Compound & Symmetry & Theory & Log moment slope with log volume & Hydrostatic bulk modulus [GPa] \\
\hline
monoclinic CuV$_2$(PO$_4$)$_3$ & C2, #5 & r2SCAN+U & -0.24 & 137 \\